Simulation summary

InAl2BAs4 (#156) by TPSS -> unit cell volume (8 atoms) 178.5 Å³, volume per atom 22.31 Å³
CoAl (P-6m2) by DFT-PBE -> unit cell volume (Z = 1) 24.59 Å³
Mn (Fm-3m) by PET-OMat-S (machine-learned potential) -> unit cell volume (4 atoms) 44.70 Å³
Cd2Bi (P6/mmm) by DFT-r2SCAN -> unit cell volume 79.12 Å³, number of formula units Z 1, volume per atom 26.37 Å³
HoScO2Cl2 (#14) by r²SCAN+rVV10 -> unit cell volume 458.4 Å³, number of formula units Z 4
C3H3KN10O2 (#2) by r²SCAN+rVV10 -> unit cell volume (Z = 2) 418.4 Å³
BeGeAsP (#9) by r²SCAN+rVV10 -> unit cell volume (16 atoms) 295.4 Å³, volume per atom 18.46 Å³
La2CoN3 (#71) by MACE-MPA-0 (machine-learned potential) -> unit cell volume 175.5 Å³, number of formula units Z 2
TaZr2SiGe (#26) by PET-MAD-S 1.6 (machine-learned potential) -> unit cell volume 359.7 Å³, number of formula units Z 4
La3Cu2Al4 (#12) by DFT-r2SCAN -> unit cell volume 416.2 Å³, number of formula units Z 2
MgZnTe2 (#156) by DFT-PBEsol -> unit cell volume 367.3 Å³, number of formula units Z 3, volume per atom 30.61 Å³
CsCuMg2Te3 (#40) by r²SCAN+rVV10 -> unit cell volume 928.8 Å³, number of formula units Z 4